DFT results

* SnHgSe2 in R-3m: PET-MAD-S 1.6 (machine-learned potential) unit cell volume (hexagonal axes) 304.4 Å³, number of atoms in the cell 12, volume per atom 25.36 Å³
* CdZn₃Se₂STe in No. 8: Stillinger-Weber (force field) unit cell volume 394.7 Å³, number of atoms in the cell 16, volume per atom 24.67 Å³
* Ba₃Sb₂F in No. 63: r²SCAN+rVV10 unit cell volume (24 atoms) 824.4 Å³
* CuPd₂In in No. 225: HISS unit cell volume (Z = 4) 245.9 Å³